Simulation summary

r2SCAN run on Cr₂As in P4/nmm finished: maximum spin moment within an atomic sphere = 3.34 Bohr magnetons; vs experimental value: ordered moment = 0.4 μB (Cu2Sb type, for Cr, M(I) site)
r2SCAN run on Y₃Sc₄Ga₄ in Immm finished: maximum spin moment within an atomic sphere = 0.26 Bohr magnetons
r²SCAN+U run on RbUBr₅ in C2/c finished: maximum spin moment within an atomic sphere = 1.96 Bohr magnetons, average spin splitting in the highest 1 eV of occupied states = 0.013 eV, avg. spin splitting (CBM to CBM + 1 eV) = 0.011 eV, total energy of the lowest non-AM ordering minus that of the lowest AM ordering = 0.0 meV per magnetic atom
r2SCAN run on BaYMnS₄ in P1̄ finished: maximum spin moment within an atomic sphere = 3.45 Bohr magnetons